{"compound": "BiO7SbTe2", "space_group": "C2", "method": "GW (G₀W₀@HSE06)", "computed E_g [eV]": 4.31}